Computed values

TiIn2Sn [Cmce] was studied in r2SCAN, where its net moment equals 0.00 μB per formula unit.
Cu4YZn2 [No. 139] was studied in r²SCAN+rVV10, where its net magnetic moment per formula unit equals 0.00 μB.
Within r2SCAN, B2LaRhRu2 [No. 65] is found to have a magnetic moment of 0.00 μB/formula unit.
Cu3MnTe4 [No. 215] was studied in r2SCAN (remark: the magnetic order is undecided), where its magnetic moment equals 2.77 μB/formula unit.
Within r2SCAN, CaO4Sc7 [No. 160] is found to have a magnetic moment per formula unit of 0.82 μB.
perovskite O3RbU was studied in r2SCAN, where its net magnetic moment per formula unit equals 0.00 μB.
Within PBE, B4LaPt4 [No. 86] is found to have a total spin moment per formula unit of 0.00 μB.
Within HSE06, Ag2GaBSe4 [I-4] is found to have a total spin moment of 0.00 μB per formula unit.
Within r2SCAN, Sb2Sn2Sr [No. 166] is found to have a net magnetic moment per formula unit of 0.00 μB.
RbLaCu2F8 [I422] was studied in r2SCAN, where its magnetic moment equals 0.00 μB per formula unit.
Within r²SCAN+rVV10, Co10SiGe [C2/m] (remark: another spin order may be lower) is found to have a magnetic moment per formula unit of 16.55 μB.
Within optB86b-vdW, Bi2Sn2Te5 [No. 164] is found to have a net magnetic moment of 0.00 μB per formula unit.
PbIBr [Pnma] was studied in rev-vdW-DF2, where its total spin moment per formula unit equals 0.00 μB.
Within PBE, O4VW [No. 65] is found to have a total magnetic moment of 2.16 μB/formula unit.
Within HSEsol, CsSb2 [No. 12] is found to have a net magnetic moment of 0.00 μB per formula unit.
Within r²SCAN+rVV10, Cu3S4Ti [No. 215] (remark: the magnetic order is undecided) is found to have a net magnetic moment per formula unit of 0.84 μB.
Within r2SCAN, Ba2Fe3IrAs4 [C222] is found to have a net moment of 2.05 μB per formula unit.
LaFe2Si [R-3m] was studied in PBEsol (remark: other calculations of this phase find no net moment), where its total magnetic moment per formula unit equals 2.46 μB.
Within r²SCAN+rVV10, AsSmTe [No. 62] (remark: 4f moments left out) is found to have a total magnetic moment of 0.00 μB per formula unit.
cubic CaO3V was studied in WC (remark: doubtful: the k-mesh, or the interpolation on it, may be too coarse), where its net magnetic moment per formula unit equals 0.29 μB.
Hf2Ni3V5 [No. 166] was studied in r2SCAN, where its total magnetic moment equals 0.00 μB per formula unit.
MnPtSe4 [No. 10] was studied in r²SCAN+rVV10, where its magnetic moment equals 0.00 μB/formula unit.
Within r2SCAN, NaCl-type silver(I) fluoride is found to have a net magnetic moment per formula unit of 0.00 μB.
Within r²SCAN+U+rVV10, MnO4Zn3 [No. 26] is found to have a net magnetic moment of 0.00 μB per formula unit.
Within r2SCAN, La4Nb4O27W5 [No. 165] is found to have a total spin moment per formula unit of 0.00 μB.
Within LDA, MnSe2Zn [No. 115] is found to have a magnetic moment per formula unit of 0.00 μB.
Within PBEsol, Ba2S6TiV [No. 164] is found to have a net magnetic moment of 0.23 μB per formula unit.
Within r²SCAN+rVV10, rubidium tetrafluoroferrate(III) (RbFeF4) [No. 57] is found to have a total magnetic moment of 0.00 μB per formula unit.
URh2Pb2 [I4/mmm] was studied in PBEsol+SOC, where its magnetic moment equals 0.00 μB per formula unit.
FeMoNi2 [No. 47] was studied in PBEsol, where its total magnetic moment equals 0.00 μB/formula unit.
gamma′-tetrairon nitride [No. 221] was studied in r²SCAN+D4, where its total spin moment equals 10.87 μB per formula unit.
Within r2SCAN, Se3TeV2 [No. 187] (remark: other calculations of this phase find no net moment) is found to have a net magnetic moment of 2.06 μB/formula unit.